| Compound | Symmetry | Method | Result |
|---|---|---|---|
| MgSeO3 | #62 | r2SCAN meta-GGA | rms displacement along one axis at 298 K (Mg) 0.080 Å; rms displacement along one axis at 298 K (Se) 0.067 Å; rms displacement along one axis at 298 K (O) 0.081 Å |
| monoclinic perovskite LaVO3 | - | r2SCAN+U | rms displacement along one axis at 298 K (La) 0.075 Å; rms displacement along one axis at 298 K (V) 0.060 Å; rms displacement along one axis at 298 K (O) 0.086 Å |
| MnSc2ZrS6 | #146 | r2SCAN meta-GGA | rms displacement along one axis at 298 K (Mn) 0.108 Å; rms displacement along one axis at 298 K (Sc) 0.091 Å; rms displacement along one axis at 298 K (Zr) 0.088 Å; rms displacement along one axis at 298 K (S) 0.093 Å |
| MgCo2S4 | Fd-3m | r2SCAN meta-GGA | rms displacement along one axis at 298 K (Mg) 0.086 Å; rms displacement along one axis at 298 K (Co) 0.067 Å; rms displacement along one axis at 298 K (S) 0.076 Å |